Calculated properties

At the HSE06 hybrid DFT level, C_N-V_N in gallium mononitride shows an association energy for EF at midgap (energy cost of separating the pair) of 0.64 eV, an association energy for EF at the CBM (energy cost of separating the pair) of 0.54 eV and an association energy for neutral defects (energy cost of separating the pair) of 2.94 eV. At the r2SCAN meta-GGA level, monoclinic Fe₂Ba₂Si₂C (C2/m) shows a mean Bader basin volume V_Bader of Ba of 27.2 Å³, a mean Bader basin volume V_Bader of Fe of 15.2 Å³, a mean Bader basin volume V_Bader of Si of 25.8 Å³ and a mean Bader basin volume V_Bader of C of 15.2 Å³. At the r²SCAN with spin–orbit coupling level, orthorhombic Mg₃Rb₂S₄ (Ibam) shows a hole-band spin splitting of 0.00 meV, a spin-splitting parameter α of the valence band of 0.00 eV Å, a conduction-band spin splitting Δc of 0.00 meV and a conduction-band spin-splitting coefficient α of 0.00 eV Å. According to r2SCAN meta-GGA, orthorhombic ordered Mg₀.₂₅Zn₀.₇₅S₀.₇₅Te₀.₂₅ (Pmn2₁) has a heat of formation of -1.01 eV per atom. At the HSE06 hybrid DFT level, the Mo_V defect in monoclinic V₂BaTeO₈ (P2₁/c) (site 4e at 0.49 0.16 0.41) shows a (+1/0) level relative to the valence band maximum of 2.27 eV, a (+1/0) level's depth below the conduction band minimum of 1.61 eV, a (0/-1) level relative to the valence band maximum of 3.57 eV and a (0/-1) level's depth below the conduction band minimum of 0.31 eV. According to r²SCAN+U+rVV10, monoclinic Ti₃OCl₇ (Cm) has an E_hull of 49 meV per atom and a mass density of 2.82 g cm⁻³. At the HSE06 hybrid DFT level, Ca_Zr-Fᵢ in baddeleyite (zirconium(IV) oxide) (remark: Ca_Zr–F_i can rearrange into a lower defect; F_i can rearrange into a lower defect) shows an association energy for Ca_Zr⁻² + Fᵢ⁻¹ ⇌ (Ca_Zr–Fᵢ)⁻³ (energy cost of separating the pair) of 0.12 eV. At the r²SCAN+rVV10 level, monoclinic RhCuTlCl₆ (C2) shows an E_hull of 59 meV per atom, a cohesive energy of 3.16 eV per atom, a mass density of 4.22 g cm⁻³ and a formation energy E_f calculated with spin–orbit coupling (SOC) of -0.894 eV per atom. At the HSE06 hybrid DFT level, alpha-V2O5 (Pmmn) shows a calculated energy gap of 3.26 eV. As measured, it has a band gap of 2.1 eV. At the r2SCAN meta-GGA level, hexagonal Ti₂ZrB₆ (P6/mmm) shows an ε″ (interband, 3 eV) of 13 and an ε″ (interband, 5 eV) of 11. At the r²SCAN with spin–orbit coupling level, tetragonal InNiPt₂ (P4/mmm) shows a magnetocrystalline anisotropy K of -5.06 MJ/m³, a magneto-crystalline anisotropy energy E_MCA of -1.9 meV per magnetic atom and a spin magnetisation of 0.15 T. At the r2SCAN meta-GGA level, tetragonal Ga₂NbHf₂ (P4/mbm) shows a shortest Ga–Ga distance of 2.50 Å, a shortest Hf–Ga bond length of 2.69 Å and a shortest Nb–Ga bond length of 2.80 Å. At the r2SCAN meta-GGA level, tetragonal Sn₂Mg₂Sr (I4/mmm) shows a heat of formation of -0.30 eV per atom. According to r²SCAN+rVV10, non-crystalline Si₀.₆₈Nb₀.₂₇La₀.₀₅O₂.₁₁ (remark: a learned potential made the glass; the cells have voids; this method failed its lab check; its conductivities tend to be low) has an Allen–Feldman thermal conductivity κAF at T = 600 K of 0.798 W/(m·K). At the r2SCAN meta-GGA level, monoclinic Nb₃TaTi (C2/m) shows a volume-normalized absorption cross section of a small nanosphere in water (400–700 nm) of 15 μm²/μm³ and a volume-normalized absorption cross section of a small nanosphere in water (700–1350 nm) of 3.5 μm²/μm³. According to r²SCAN+SOC, tetragonal AuV (P4/nmm) (at 8 GPa) has an electronic density of states near the Fermi level (within about 0.2 eV) of 0.592 states/eV per atom, a maximum site-projected spin moment of 0.777 Bohr magnetons and a maximum absolute m_orb over all atomic sites of 0.005 Bohr magnetons. According to r2SCAN meta-GGA, monoclinic ordered CuAlSe₀.₅S₁.₅ (C2) has a square root of the per-axis mean-square displacement (MSD) of Cu at 298 K of 0.122 Å, a square root of the per-axis mean-square displacement (MSD) of Al at 298 K of 0.090 Å, a square root of the per-axis mean-square displacement (MSD) of Se at 298 K of 0.089 Å and a square root of the per-axis mean-square displacement (MSD) of S at 298 K of 0.089 Å. According to r²SCAN+rVV10, monoclinic Bi₂Ba₂S₅ (C2/m) has a pressure derivative of the band gap of -44.3 meV/GPa, a calculated dE_g/d ln V of 2.30 eV, a calculated derivative of the smallest direct gap with respect to ln V of 0.79 eV and a K of 51.9 GPa. At the r2SCAN meta-GGA level, orthorhombic La₂Mg (Cmcm) (+1% biaxial strain in the (001) plane) shows a lowest zone-centre optic mode frequency (negative when imaginary) of 29.33 cm^-1. According to r²SCAN+rVV10, a configurationally random alloy of Zn₀.₁₁₄Hg₀.₈₈₆Te (F-43m) has a volume of 33.9 Å^3/atom. At the r²SCAN+U+rVV10 level, triclinic WTlH₂Cl₈ (P-1) shows a paramagnetic Curie–Weiss temperature of 3.0 K. At the r²SCAN+U level, monoclinic NiCu₂Rb₂F₆ (C2/m) shows a TN of 8.8 K, a mean-field estimate of the ordering temperature of 12 K, a paramagnetic Curie–Weiss temperature of -12 K, a magnon bandwidth of 3.1 meV, a spin-wave velocity along the fastest direction of 2.2 km/s and a minimum magnon velocity v_min of 1.3 km/s. At the r²SCAN+rVV10 level, trigonal InHgSeI (P3m1) shows a valence-band separation Ev1 − Ev2 of 0.37 eV. According to r2SCAN meta-GGA, orthorhombic ZnHf₂B₂ (Cmmm) has a 5d-projected electron count per Hf site in the occupied bands of 3.2, an occupied Hf 5d band centre relative to EF of -2.67 eV, a 3d-projected electron count per Zn site in the occupied bands of 9.9, an occupied Zn 3d band centre relative to EF of -7.39 eV, a 2p-projected electron count per B site in the occupied bands of 2.6 and an occupied B 2p band centre relative to EF of -3.99 eV.